Simulation summary

At the AM05 level, the cesium copper chloride Cs2CuCl4 (space group Pnma) shows a spin moment of Cu of 0.49 μB.
According to r²SCAN, marcasite-type FeP2 has a vibrational free energy (50 K) of 63 meV/atom, a vibrational free energy (100 K) of 62 meV/atom, a vibrational free energy (200 K) of 57 meV/atom, a vibrational free energy (298 K) of 43 meV/atom, a vibrational free energy (600 K) of -35 meV/atom and a vibrational free energy (1000 K) of -196 meV/atom.
According to r2SCAN+rVV10, the rubidium lanthanum cadmium sulfide RbLaCdS3 (space group Cmcm) has a field gradient Vzz (Rb) of -0.62 ×10²¹ V/m², a field gradient's asymmetry (Rb) of 0.28, a quadrupole coupling size (Rb) of 2.00 MHz, a highest NQR line (Rb) of 1.01 MHz, a field gradient Vzz (La) of -6.61 ×10²¹ V/m² and a field gradient's asymmetry (La) of 1.
According to r2SCAN+rVV10 shifted to the HSE06 gap, the rubidium protactinium chloride RbPaCl6 (space group R-3m) has an onset of direct absorption at 1 per μm of 4.23 eV, a calculated onset above band gap of 0.29 eV, an onset of direct absorption at 10 per μm of 4.72 eV, a direct absorption at 589 nm of 0.00 per μm and an efficiency of an ideal solar cell 0.5 μm thick by direct absorption of 0.0 %.
According to GGA-PBEsol, intermetallic Y2NiZn (space group Fm-3m) has a lowest optical phonon at the zone centre (negative if imaginary) of 63.10 cm⁻¹, an electron-phonon coupling constant λ of 0.412 and an electrons' mean free path at 300 K of 5.236 nm.
According to r²SCAN, the (001) surface of LiIrB (space group Fddd) (ending in 2 Li over Ir and, on the other side, ending in Ir over 2 B) has a mean surface energy of 2.25 J/m² and a mean tensile surface stress averaged over directions of 1.2 N/m.
According to r²SCAN, the silver ruthenium oxide Ag2RuO4 (space group C2/m) has a states at the Fermi level of 0.25 per eV per atom.
According to r2SCAN with HSE06 band edges, S_Zn in Zn2SeS (space group R3m) (site 3a: 0 0 0) (remark: further charges may be stable) has a unpaired electrons (charge +2) of 0.00, a unpaired electrons (charge +1) of 1, a unpaired electrons (charge 0) of 0.00 and a unpaired electrons (charge -2) of 0.00.
According to r²SCAN, the 237Np Mössbauer spectrum of LiNpSb2O8 (space group Cmmm) has an isomer shift against NpAl2 (Np) of -36 mm/s.
At the r2SCAN+SOC level, TiTa2CN2 (space group P-3m1) shows a formation energy of -1.2 eV per atom.
According to HSE, Ni2GaO4 (space group Fd-3m) has a sizes of the largest moments within atomic spheres (Ni) of 1.48 μB.
According to r²SCAN, intermetallic TbOsGa3 (space group Pm-3m) has a unscreened plasma energy of free electrons of 3.56 eV, a sunlight absorbed by an opaque piece of 48 %, a daylight through a 10 nm film of 21 % and a mean interband ε2 from 800 to 2500 nm of 21.